Computed values

Formula	Space group	Method	Colour CIELAB (L*)	Colour CIELAB (a*)	Colour CIELAB (b*)	Colour CIELAB (C*)
YPt2Zn	R-3m	DFT-r2SCAN	79	0.00	5	5
hexagonal Ba2Cu2SbP	P-6m2	r2SCAN+rVV10	69	-4	3	5
tetragonal Nb-Ni-Sn compound NbNi15Sn4	P4/mmm	DFT-r2SCAN	82	2	7	7
rhombohedral Y-Zn-Al compound Y3Zn2Al7	R-3m	DFT-r2SCAN	83	0.00	1	1